DFT results

BaIrAsO6 (P312) was studied in r2SCAN+rVV10, where its volume of the unit cell equals 128.6 Å³ and its number of formula units Z equals 1.
TlBi2F7 (Cm) was studied in r2SCAN meta-GGA, where its volume of the unit cell (20 atoms) equals 331.0 Å³ and its volume per atom equals 16.55 Å³.
Within WC, cubic strontium difluoride (Fm-3m) is found to have a volume of the unit cell (Z = 4) of 190.6 Å³.
CuSc2Hf2N5 (R-3m) was studied in r2SCAN meta-GGA, where its volume of the unit cell (hexagonal axes, Z = 3) equals 367.8 Å³.
LaIr2In6Ga3 (P6/mmm) was studied in GGA-PBEsol, where its volume of the unit cell equals 254.2 Å³ and its number of formula units Z equals 1.
Within r2SCAN meta-GGA, SnGe2Si (Pmm2) is found to have a volume of the unit cell of 99.80 Å³ and a number of atoms in the cell of 4.
Fr2As3 (Fmmm) was studied in r2SCAN meta-GGA, where its volume of the unit cell (Z = 8) equals 1697 Å³.
Within r2SCAN+rVV10, CsSrRuCl6 (P312) is found to have a volume of the unit cell of 306.5 Å³, a number of atoms in the cell of 9 and a volume per atom of 34.06 Å³.
YWN3 (Pmc21) was studied in GGA-PBEsol, where its volume of the unit cell equals 126.5 Å³ and its number of atoms in the cell equals 10.
rubidium hexafluorozirconate (Fm-3m) was studied in PET-MAD-S 1.6 (machine-learned potential), where its volume of the unit cell equals 679.7 Å³ and its number of atoms in the cell equals 36.
ZrSi2O6 (C2/c) was studied in r2SCAN meta-GGA, where its volume of the unit cell (Z = 4) equals 462.3 Å³.
sodium aluminum dioxide (Pna21) was studied in r2SCAN meta-GGA, where its volume of the unit cell equals 196.3 Å³ and its number of formula units Z equals 4.
NiCu (C2/m) was studied in r2SCAN meta-GGA, where its volume of the unit cell (8 atoms) equals 87.36 Å³.
Within GGA-PBEsol, Co3Ni3Pd2 (Pmmm) is found to have a volume of the unit cell of 92.59 Å³, a number of atoms in the cell of 8 and a volume per atom of 11.57 Å³.
La2RuPdN (P4/mmm) was studied in r2SCAN meta-GGA, where its volume of the unit cell equals 104.4 Å³ and its number of atoms in the cell equals 5.
cubic spinel MgV2O4 was studied in GGA-PBEsol (remark: not the ground state), where its volume of the unit cell equals 581.8 Å³, its number of formula units Z equals 8 and its volume per atom equals 10.39 Å³.
Within revTPSS, C15b CaMgNi4 is found to have a volume of the unit cell of 329.8 Å³ and a number of formula units Z of 4.
Within r2SCAN meta-GGA, Mg3ZnO4 (Pm-3m) is found to have a volume of the unit cell (8 atoms) of 75.28 Å³.
Within r2SCAN+rVV10, NdErSe3 (Cmcm) is found to have a volume of the unit cell (Z = 4) of 522.8 Å³.
NaH3SeO5 (Cc) was studied in MACE-MPA-0 (machine-learned potential), where its volume of the unit cell (40 atoms) equals 500.1 Å³.
Within r2SCAN+rVV10, AgSi3As5 (C2/m) is found to have a volume of the unit cell of 1657 Å³, a number of atoms in the cell of 72 and a volume per atom of 23.01 Å³.
ScHg2Se3F (P-6m2) was studied in GGA-PBEsol, where its volume of the unit cell (7 atoms) equals 138.4 Å³.
Within r2SCAN meta-GGA, Cd2SnPbAs2Sb2 (P1) is found to have a volume of the unit cell of 258.8 Å³ and a number of formula units Z of 1.
HfNiCuIn (F-43m) was studied in SCAN+rVV10, where its volume of the unit cell equals 241.3 Å³ and its number of atoms in the cell equals 16.
Within GGA-PBEsol, Ru7In3 (C2/m) is found to have a volume of the unit cell of 304.2 Å³ and a number of atoms in the cell of 20.
Within r2SCAN+rVV10, PaOF3 (Cmcm) is found to have a volume of the unit cell (20 atoms) of 306.0 Å³.
La4AuAg2Ga (R-3m) was studied in SevenNet-l3i5 (machine-learned potential), where its volume of the unit cell (hexagonal axes) equals 665.6 Å³, its number of atoms in the cell equals 24 and its volume per atom equals 27.74 Å³.
Within PET-MAD-S 1.6 (machine-learned potential), Mg2ZnIn (Imm2) is found to have a volume of the unit cell (Z = 2) of 164.6 Å³ and a volume per atom of 20.57 Å³.
ZnZr6N4 (Cmcm) was studied in r2SCAN meta-GGA, where its volume of the unit cell (Z = 4) equals 628.3 Å³.
Au6AsPO8 (P23) was studied in SevenNet-l3i5 (machine-learned potential), where its volume of the unit cell equals 249.0 Å³ and its number of atoms in the cell equals 16.
Sc2AlIn3N6 (P2/m) was studied in r2SCAN meta-GGA, where its volume of the unit cell equals 138.9 Å³ and its number of formula units Z equals 1.
Within HSE06 hybrid DFT, Hf3Rh (Fm-3m) is found to have a volume of the unit cell of 305.4 Å³ and a number of formula units Z of 4.